Calculated properties

* Mn3Sn in P6_3/mmc: r2SCAN (remark: other calculations of this phase find no net moment) total spin moment 11.29 μB/formula unit
* ZrTi3VN5 in I4mm: AM05 total spin moment per formula unit 0.36 μB
* WO3 in R3: r2SCAN magnetic moment per formula unit 0.00 μB
* HgCdTe2 in R3m: HSE06+D3 total magnetization 0.00 μB per formula unit
* K16Si8PoSe7S16 in Cm: r²SCAN+rVV10 magnetic moment 0.00 μB/formula unit
* K3CeAc2S6 in C2/m: r²SCAN+rVV10 magnetic moment 1.00 μB per formula unit
* Mg2PtGa in P6_3/mmc: r2SCAN total magnetic moment 0.00 μB per formula unit
* Cs2Au2Bi in P-3m1: r2SCAN net moment 0.00 μB/formula unit
* Co4PdSi5 in P4/m: r2SCAN (remark: another spin order may be lower) total spin moment 1.95 μB/formula unit
* ScCrTeO6 in P-31c: r²SCAN+U total magnetic moment 0.00 μB per formula unit
* Pt3CuB in Pm-3m: r2SCAN total magnetic moment 0.00 μB per formula unit
* Sn4S5 in C2/m: r2SCAN total magnetic moment 0.00 μB per formula unit
* YCoNi4 in Cmmm: r2SCAN magnetic moment 3.32 μB per formula unit
* Li2PrMg3Bi4 in P-3m1: r2SCAN (remark: 4f moments left out) net magnetic moment 0.00 μB per formula unit
* RbSbOF4 in P4/m: r²SCAN+rVV10 magnetic moment 0.00 μB per formula unit
* GaVCSi in P3m1: vdW-DF-cx magnetic moment 0.46 μB/formula unit
* BaMnO2At in Cmcm: r²SCAN+U+rVV10 net magnetic moment 0.00 μB/formula unit
* Fe3In2B2 in Cmmm: r2SCAN (remark: another spin order may be lower) total spin moment per formula unit 5.4 μB
* Zr2RuPd in Fm-3m: r2SCAN net magnetic moment per f.u. 0.00 Bohr magnetons
* ZnGe4(AsO4)6 in R-3: r²SCAN+rVV10 total spin moment per formula unit 0.00 μB
* FeNiSi in P-62m: r2SCAN magnetic moment per formula unit 0.00 μB
* CsAlMo2O8 in P-3m1: HSE06 magnetic moment per formula unit 0.00 μB
* orthorhombic BaVS3 in Cmc2_1: r²SCAN+rVV10 (remark: the magnetic order is undecided) total magnetic moment per formula unit 1.0 μB
* tetragonal LaFeAsO: r2SCAN net moment per formula unit 0.00 μB
* Sc3NbO in Pm-3m: r2SCAN magnetic moment 1.03 μB per formula unit
* TiVMo2O6 in R3: r²SCAN+D3(BJ)-ATM (remark: doubtful; other calculations of this phase find no net moment) total spin moment per formula unit 1.0 μB
* Ca3Cu7Al2 in R-3m: r2SCAN net magnetic moment 0.00 μB per formula unit
* Zr2VMo in R-3m: PBEsol+SOC net moment per formula unit 0.00 μB
* LaYV2O6 in P-3m1: PBEsol (remark: another spin order may be lower) total spin moment 3.54 μB per formula unit
* FeBi2 in Pnnm: BLYP net magnetic moment per f.u. 1.55 Bohr magnetons
* TlAg2PdBr8 in P2/m: r²SCAN+rVV10 magnetic moment 0.99 μB per formula unit
* Hf3N4 in P2/c: r2SCAN total magnetic moment 0.00 μB per formula unit